Co3Ni in R-3m, #166
functional: DFT-r2SCAN
N_3d(EF) of Co in states/(eV·Co atom): 0.69
N_3d(EF) of Ni in states/(eV·Ni atom): 0.79

Sr2PtCu in Amm2, #38
functional: DFT-r2SCAN
N_4d(EF) of Sr in states/(eV·Sr atom): 0.38
N_5d(EF) of Pt in states/(eV·Pt atom): 0.14
N_3d(EF) of Cu in states/(eV·Cu atom): 0.052

V2MnAl in Immm, #71
functional: DFT-r2SCAN
N_3d(EF) of V in states/(eV·V atom): 1.12
N_3d(EF) of Mn in states/(eV·Mn atom): 0.47
N_3p(EF) of Al in states/(eV·Al atom): 0.24

Zr6NbPd5 in Immm, #71
functional: DFT-r2SCAN
N_4d(EF) of Zr in states/(eV·Zr atom): 1.24
N_4d(EF) of Nb in states/(eV·Nb atom): 0.58
N_4d(EF) of Pd in states/(eV·Pd atom): 0.36

Pd6GaGe in I-42m, #121
functional: DFT-r2SCAN
N_4d(EF) of Pd in states/(eV·Pd atom): 0.35
N_4s(EF) of Ga in states/(eV·Ga atom): 0.14
N_4p(EF) of Ga in states/(eV·Ga atom): 0.23
N_4s(EF) of Ge in states/(eV·Ge atom): 0.12
N_4p(EF) of Ge in states/(eV·Ge atom): 0.25

Ba2Au3AlSn4 in P-4m2, #115
functional: DFT-r2SCAN
N_5d(EF) of Ba in states/(eV·Ba atom): 0.33
N_5d(EF) of Au in states/(eV·Au atom): 0.11
N_3p(EF) of Al in states/(eV·Al atom): 0.15
N_5s(EF) of Sn in states/(eV·Sn atom): 0.054
N_5p(EF) of Sn in states/(eV·Sn atom): 0.46

Sc2HfFe in Cmcm, #63
functional: DFT-r2SCAN
N_3d(EF) of Sc in states/(eV·Sc atom): 0.59
N_5d(EF) of Hf in states/(eV·Hf atom): 1.06
N_3d(EF) of Fe in states/(eV·Fe atom): 0.41

Ba2PdIn4Ga3 in P-4m2, #115
functional: DFT-r2SCAN
N_5d(EF) of Ba in states/(eV·Ba atom): 0.61
N_4d(EF) of Pd in states/(eV·Pd atom): 0.29
N_5s(EF) of In in states/(eV·In atom): 0.080
N_5p(EF) of In in states/(eV·In atom): 0.50
N_4s(EF) of Ga in states/(eV·Ga atom): 0.047
N_4p(EF) of Ga in states/(eV·Ga atom): 0.30

RaMg3Pb2 in C2/m, #12
functional: DFT-r2SCAN
N_6d(EF) of Ra in states/(eV·Ra atom): 0.22
N_6s(EF) of Pb in states/(eV·Pb atom): 0.026
N_6p(EF) of Pb in states/(eV·Pb atom): 0.32

Ti6Sn2Si in P-62m
functional: DFT-r2SCAN
N_3d(EF) of Ti in states/(eV·Ti atom): 0.68
N_5s(EF) of Sn in states/(eV·Sn atom): 0.003
N_5p(EF) of Sn in states/(eV·Sn atom): 0.099
N_3p(EF) of Si in states/(eV·Si atom): 0.020

In2SnBi in Pmmn, #59
functional: r2SCAN+rVV10
N_5s(EF) of In in states/(eV·In atom): 0.094
N_5p(EF) of In in states/(eV·In atom): 0.26
N_5s(EF) of Sn in states/(eV·Sn atom): 0.062
N_5p(EF) of Sn in states/(eV·Sn atom): 0.40
N_6s(EF) of Bi in states/(eV·Bi atom): 0.040
N_6p(EF) of Bi in states/(eV·Bi atom): 0.41

Nb2MoRh in P4/mmm, #123
functional: DFT-r2SCAN
N_4d(EF) of Nb in states/(eV·Nb atom): 0.82
N_4d(EF) of Mo in states/(eV·Mo atom): 0.32
N_4d(EF) of Rh in states/(eV·Rh atom): 0.76